{"formula": "La2ScPt4Ga3", "sg": "P-4m2", "xc": "DFT-r2SCAN", "volume-normalized absorption cross section of a small nanosphere in water (400–700 nm) [μm²/μm³]": 20, "volume-normalized absorption cross section of a small nanosphere in water (700–1350 nm) [μm²/μm³]": 6.4}
{"formula": "CaGa2Se4", "sg": "Fddd", "case": "Ga-site vanadium, site 32h at 0.08 0.3 0.25", "xc": "r2SCAN with HSE06 band edges", "unpaired electron count at charge +2": 0.00, "unpaired electron count at charge +1": 1, "unpaired electron count at charge 0": 2, "unpaired electron count at charge -1": 3, "unpaired electron count at charge -3": 3}
{"formula": "Ba3Au4Ga2", "sg": "C2/m", "xc": "DFT-r2SCAN", "DOS(E_F) (with SOC) [per eV per atom]": 0.57}
{"formula": "LaAl3", "sg": "Cmcm", "xc": "DFT-r2SCAN", "La-site V_zz [×10²¹ V/m²]": 2.04, "asymmetry parameter of the electric field gradient at La": 0.89, "magnitude of the La quadrupole coupling constant [MHz]": 10.1, "highest zero-field quadrupole resonance frequency of the La nuclei [MHz]": 1.99}